DFT results

VPt5 (Cmmm, no. 65)
functional: DFT-r2SCAN
cell volume V: 179.2 Å³
number of atoms in the cell: 12
volume per atom: 14.93 Å³

BaCaTi2O6 (Amm2, no. 38)
functional: PET-OMAD-S (machine-learned potential)
cell volume V: 241.8 Å³
number of formula units Z: 2